Calculated properties

crystal & symmetry & case & theory & remark & result \\
\hline
Dy2NiSb4 & P-4m2 & - & r2SCAN+rVV10, Reuss's bound at 300 K & - & r2SCAN Reuss-averaged bulk modulus at 300 K 75.5 GPa \\
YRuGe & I4/mmm & - & DFT (r2SCAN) & - & resistivity–mean free path product along the worst axis 62.3 ×10⁻¹⁶ Ω m² \\
CaPd3In5 & Cmcm & - & DFT (r2SCAN) & - & Ca 3d projected DOS at the Fermi level (states/eV per Ca atom) 0.28; Pd 4d projected DOS at the Fermi level (states/eV per Pd atom) 0.17; In 5s projected DOS at the Fermi level (states/eV per In atom) 0.059; In 5p projected DOS at the Fermi level (states/eV per In atom) 0.35 \\
zircon (ZrSiO4) & - & phosphorus–phosphorus complex (P_{Si}–P_{Si}) & hybrid DFT (HSE06) & - & metastable trap level Et − Ev (2+/1+) 5.59 eV; metastable trap depth Ec − Et (2+/1+) 0.86 eV; metastable trap level Et − Ev (1+/0) 5.14 eV; metastable trap depth Ec − Et (1+/0) 1.32 eV; metastable trap level Et − Ev (0/1−) 6.04 eV; metastable trap depth Ec − Et (0/1−) 0.41 eV \\
ordered MoSe0.5S1.5 & P-6m2 & (0001) facet, terminated by S over Mo, S, S, Mo, S and Se, from the bulk band edges & hybrid DFT (HSE06) & - & conduction band minimum below the vacuum level 4.42 eV \\
chalcopyrite GaAs0.5P0.5 & - & - & DFT (r2SCAN) & signs depend on the cell's orientation & piezoelectric constant d14 2.8 pC/N; piezoelectric constant d36 2.9 pC/N \\
Ag2ScInO4 & P-3m1 & oxygen-site vacancy, 2d (1/3, 2/3, z) with z = 0.08 & r2SCAN with HSE06 band edges & further charges may be stable & number of unpaired electrons per defect of charge +2 0.00; number of unpaired electrons per defect of charge +1 1; number of unpaired electrons per defect of charge 0 0.00 \\
Ca2GaBi4 & I4/mmm & - & r2SCAN+rVV10 & - & CIE L* 88; a* -1; yellowness (b*) 3; C* 4 \\
Zn0.125Cd0.875Se/Zn0.3125Cd0.6875S0.5625Se0.1875Te0.25 on Zn0.25Cd0.75Se(001) & - & - & HSE06 + SOC & - & CBO (Zn0.3125Cd0.6875S0.5625Se0.1875Te0.25 − Zn0.125Cd0.875Se) 0.250 eV; VBO (Zn0.125Cd0.875Se − Zn0.3125Cd0.6875S0.5625Se0.1875Te0.25) -0.160 eV; calculated bandgap of Zn0.125Cd0.875Se 1.44 eV; calculated bandgap of Zn0.3125Cd0.6875S0.5625Se0.1875Te0.25 1.53 eV \\
copper barium tin selenide & P3121 & - & DFT (r2SCAN) & - & total magnetic moment per atom 0.00 Bohr magnetons per atom \\
Ag3InSn2 & Cmcm & - & DFT (r2SCAN) & - & indium electric field gradient (Vzz) -10.2 ×10²¹ V/m²; electric field gradient asymmetry η at the indium nucleus 0.45; magnitude of e²qQ/h at the In site 191 MHz; highest In NQR frequency 31.4 MHz; tin electric field gradient (Vzz) -10.9 ×10²¹ V/m²; electric field gradient asymmetry η at the tin nucleus 0.67 \\
Ba2Sr3Sb4 & P21/c & - & r2SCAN+rVV10 & - & G-modulus 21.5 GPa; Young's modulus 53.4 GPa; Poisson coefficient 0.24; density 5.11 g/cm^3; bulk modulus 34.2 GPa; universal anisotropic index 0.18 \\